DFT results

* NiPd$_{4}$SnSi (P4/mmm): r2SCAN net magnetic moment μ 0.0 μ_B/atom
* KPbFe$_{2}$Br$_{8}$ (C2/m): r²SCAN+U+rVV10 net magnetic moment μ 0.0 μ_B/atom
* YMg$_{32}$Rh$_{31}$Si$_{32}$ (Cm): PBEsol net magnetic moment μ 0.0 μ_B/atom
* NiVO$_{3}$ (R3c): r2SCAN (remark: the magnetic order is undecided) net magnetic moment μ 0.0 μ_B/atom